Simulation summary

Calculations on Al7Ga24BiN32 (space group #1) with r²SCANh yield a net magnetic moment μ of 0.00 μB/atom.

Calculations on the (11-20) surface of SrNiTeO6 (space group P312) (5.0 Å film) with DFT-PBEsol yield a conduction band minimum below the vacuum level of 6.28 eV.

Calculations on the complex formed by F in an interstitial position and F in an interstitial position (F_{i}–F_{i}) in diamond cubic silicon (space group #227) with hybrid DFT (HSE06) yield a (+2/0) level relative to the valence band maximum of 0.02 eV and a (+2/0) level's depth below the conduction band minimum of 1.12 eV.

With DFT (r2SCAN), we obtain for Y2Hf2O5Se2 (space group I4/mmm) a bulk/shear modulus ratio of 2.17, a speed of longitudinal sound waves of 5.42 km/s, a shear wave velocity of 2.90 km/s, an average sound velocity of 3.23 km/s, a TD of 373 K and an amorphous limit of the lattice thermal conductivity of 0.94 W/m·K.

With DFT (r2SCAN), we obtain for Nb2MgSe4 (space group #12) an average Mg Bader charge of 1.68 e, an average Nb Bader charge of 1.35 e and an average Se Bader charge of -1.09 e.

Calculations on TlPbIrO4 (space group Imma) with DFT (r2SCAN) yield a Tl-6s N(EF) per eV per Tl atom of 0.033, a Tl-6p N(EF) per eV per Tl atom of 0.028, a Pb-6s N(EF) per eV per Pb atom of 0.015, a Pb-6p N(EF) per eV per Pb atom of 0.030, an Ir-5d N(EF) per eV per Ir atom of 0.35 and an O-2p N(EF) per eV per O atom of 0.073.

Calculations on Hg2Zn4TeSSe4 (space group C2) (+2.4% shear strain between [100] and [010]) with PET-MAD-S 1.6 (machine-learned potential) (remark: without LO-TO splitting) yield an ω_max(Γ) of 284 1/cm.

Calculations on Ga4Ir3Ru (space group #47) with DFT (r2SCAN) yield a Ru-4d N(EF) per eV per Ru atom of 0.29, an Ir-5d N(EF) per eV per Ir atom of 0.20, a Ga-4s N(EF) per eV per Ga atom of 0.032 and a Ga-4p N(EF) per eV per Ga atom of 0.064.